First-principles data

| crystal | symmetry | case | method | remark | result |
|---|---|---|---|---|---|
| rhombohedral Ba3CaRhO6 | No. 167 | - | PBEsol+U | - | position of the strongest infrared absorption band 441 cm-1; intensity of the strongest IR band 1739 km/mol; total IR intensity 8062 km/mol; highest infrared-active longitudinal optical mode frequency 559 cm-1 |
| trigonal KLi2AcSb2 | No. 164 | - | r2SCAN+rVV10 shifted to the HSE06 gap | - | theoretical absorption onset energy minus bandgap 0.56 eV; direct optical absorption onset E_onset at 10 μm⁻¹ 1.98 eV; linear absorption coefficient (direct transitions, 589 nm) 29 per μm; ideal solar cell efficiency for a 0.5 μm thick absorber with direct absorption only 16.9 % |
| orthorhombic Sr3Mg3In8 | No. 71 | - | r2SCAN | - | ε_2 at 3 eV excluding the intraband (Drude) term 12; ε_2 at 5 eV excluding the intraband (Drude) term 3.4 |
| monoclinic C4H5N2O3P | No. 14 | pressurized to 3 GPa | LDA | - | conduction-band effective mass 2.13 mₑ |
| monoclinic C2As2F12N2Te4 | No. 14 | pressurized to 4 GPa | rVV10 | - | conduction-band effective mass 0.89 mₑ |
| monoclinic Ba2GeTe2Se2 | No. 11 | - | r2SCAN with spin–orbit coupling | The undoped crystal's own electrons and holes change the coefficient by 10 μV/K or more up to 10¹⁸ per cm³ at 900 K, and the second set's often at heavier doping and lower temperature too. Those values hang on the gap, and on giving electrons and holes the same relaxation time. r2SCAN usually makes a gap too narrow. HSE06 gives these bands a gap of 1.42 eV | intrinsic thermopower along the most conductive direction at 600 K 389 μV K⁻¹; intrinsic thermopower along the most conductive direction at 900 K -504 μV K⁻¹; zero-doping Seebeck coefficient at 600 K in the second most conductive principal direction -637 μV K⁻¹; zero-doping Seebeck coefficient at 900 K in the second most conductive principal direction 266 μV K⁻¹; 600 K undoped thermopower along the axis of third-highest σ 836 μV K⁻¹; 900 K undoped thermopower along the axis of third-highest σ 527 μV K⁻¹ |
| monoclinic La4Ir2Pd | No. 12 | - | r2SCAN | - | bulk modulus B 54 GPa |
| Hf2FePdSb2 | I-42d | - | r2SCAN | - | non-SOC r2SCAN band gap 0.96 eV |
| monoclinic Cs4Rb3AgCl8 | No. 12 | - | r2SCAN+rVV10 | - | formation energy -2.04 eV/atom |
| tetragonal La2CuAg3Sn4 | No. 115 | - | r2SCAN | - | optical absorption per unit volume of a small spherical particle in water between 400 and 700 nm 16 μm²/μm³; optical absorption per unit volume of a small spherical particle in water between 700 and 1350 nm 6.3 μm²/μm³ |
| Pm-3m VRh3(110) on Fd-3m Lu2Sn2O7(110) | - | - | r2SCAN+rVV10 | - | minimum interfacial distance 1.72 Å; dipole potential step across the interface 0.01 eV |
| rhombohedral SrI2 | No. 166 | - | PBE0 | - | theoretical band gap 5.77 eV |